DFT results

## Zn₆NAsBi₂ [Fm3̄m, cubic]
PBEsol+D3(BJ) results
density of states within about 0.2 eV of the Fermi level: 0.459 states/eV per atom

## BaSr4Ca8 [C2/m], (100) surface, 12.6 Å film
PBEsol results
density of states within about 0.2 eV of the Fermi level: 1.367 states/eV per atom